Simulation summary

BiIn15Te8Se16 [No. 1], non-spin-polarized / HSEsol / E_f -0.52 eV per atom
CeB4 [No. 127] / revPBE+D3 / E_f -0.66 eV per atom
hematite (Fe2O3) / r2SCAN meta-GGA / E_f -1.69 eV per atom; vs lab value: formation enthalpy = -824.2 kJ/mol (α, 298 K)
Au2HgSiSSe3 [Cm] / BEEF-vdW / E_f -0.16 eV per atom
CaNi5In [No. 166] / r2SCAN meta-GGA / E_f -0.15 eV per atom
CuGaSe2 [No. 156] / DFT-LDA / E_f -0.39 eV per atom; vs lab value: CuGaSe2 (I-42d): formation enthalpy = -316.6 kJ/mol
NbNi12Si3 [No. 123] / r2SCAN meta-GGA / E_f -0.38 eV per atom
ScFe4Al8 [I4/mmm] / r2SCAN meta-GGA / E_f -0.37 eV per atom
Al4NPAs2 [No. 6] / r2SCAN meta-GGA / E_f -0.69 eV per atom
wurtzite AlAs [P63mc] / r2SCAN meta-GGA / E_f -0.62 eV per atom; vs lab value: AlAs (F-43m): formation enthalpy = -28 kcal/mol
Nb4Ir4Ga2BiSb [No. 82] / r2SCAN+rVV10 / E_f -0.56 eV per atom
Li2PbSnS2Se2 [No. 111], P2 site ordering, fraction of unlike pairs = 67% / DFT (PBEsol) / E_f -0.77 eV per atom